Simulation summary

compound	symmetry	method	result
CoPtCu6	P-6m2	PBEsol	unit cell volume (Z = 1) 94.47 Å³
α-PbF₂	Pnma	PBE	unit cell volume 203.6 Å³; number of formula units Z 4; volume per atom 16.97 Å³
W₃TiC₄	Cmmm	optB86b-vdW	unit cell volume (16 atoms) 164.9 Å³
PtZn	Pmmn	SevenNet-l3i5 (machine-learned potential)	unit cell volume (4 atoms) 60.26 Å³; volume per atom 15.07 Å³
CoTcO₄	C2/m	r2SCAN+U	unit cell volume 250.6 Å³; number of formula units Z 4; volume per atom 10.44 Å³
MgYSc	P4/nmm	PBEsol	unit cell volume (6 atoms) 153.9 Å³
In₂HfMnSi₂	P3̄m1	SevenNet-0 (machine-learned potential)	unit cell volume (6 atoms) 110.7 Å³
fcc Y	Fm-3m	LDA	unit cell volume (4 atoms) 117.3 Å³
Cu₂BiSbS₂Cl₄	Amm2	HSE06+D3	unit cell volume (Z = 2) 436.2 Å³
LuSc₂CoSi₃	C2/m	PBE	unit cell volume 484.7 Å³; number of formula units Z 4
Zr₄TaN₄	I4/m	r2SCAN	unit cell volume 232.9 Å³; number of atoms in the cell 18
Hf₃SnS₅Se₃	P3m1	r2SCAN+D3(BJ)	unit cell volume (12 atoms) 283.0 Å³
TiNi₂Te₃	P2₁/m	r2SCAN+D3(BJ)	unit cell volume 266.1 Å³; number of formula units Z 2; volume per atom 22.17 Å³
Mg4VO5	C2/m	r2SCAN+U	unit cell volume (20 atoms) 189.2 Å³
Sb₂ScAlO₆	C2/m	PW91	unit cell volume 256.2 Å³; number of formula units Z 2; volume per atom 12.81 Å³
CsNa₂MnS₄	I4̄2m	PBE	unit cell volume 454.9 Å³; number of formula units Z 2
BaZnOS	P3m1	r2SCAN+rVV10	unit cell volume (4 atoms) 84.55 Å³
TlPdPS4	I4/mcm	r2SCAN+rVV10	unit cell volume (Z = 4) 747.0 Å³
Mn₂Fe₂PdNi₃	C2/m	r2SCAN	unit cell volume (Z = 2) 196.7 Å³
AgSi₂₉N₄₀	Pm	r2SCAN	unit cell volume 739.9 Å³; number of atoms in the cell 70
Nb2Co3Ga	P63/mmc	r2SCAN	unit cell volume (Z = 2) 164.6 Å³; volume per atom 13.72 Å³
NaAg₃Bi₂Ni₄V₆O₂₄	C2/c	r2SCAN+U	unit cell volume 1934 Å³; number of formula units Z 4
ZrAgIn	Cmcm	r2SCAN+SOC	unit cell volume (Z = 4) 244.9 Å³; volume per atom 20.41 Å³
AuSbTe2	R3m	PET-MAD-S 1.6 (machine-learned potential)	unit cell volume (hexagonal axes) 330.9 Å³; number of atoms in the cell 12
ScRhInAl₄	P4/mmm	PET-OMat-S (machine-learned potential)	unit cell volume 126.6 Å³; number of formula units Z 1
V2MoW	Pmmm	SevenNet-0 (machine-learned potential)	unit cell volume 59.20 Å³; number of formula units Z 1
AlOsO₄	P2₁/c	r2SCAN	unit cell volume (24 atoms) 233.0 Å³
Ru₂HfGe	Fm3̄m	r2SCAN	unit cell volume 240.2 Å³; number of formula units Z 4
Hg₂Ge₂As₃P	C2	r2SCAN+rVV10	unit cell volume 388.3 Å³; number of atoms in the cell 16
TiWCu₄	F4̄3m	EAM (force field)	unit cell volume (Z = 4) 317.5 Å³; volume per atom 13.23 Å³
In₂Ga₅P₂Sb₅	Cm	PBE+D4	unit cell volume (28 atoms) 775.6 Å³
Zr₆NiZn	Pm3̄	PET-MAD-S 1.6 (machine-learned potential)	unit cell volume (Z = 1) 161.5 Å³; volume per atom 20.19 Å³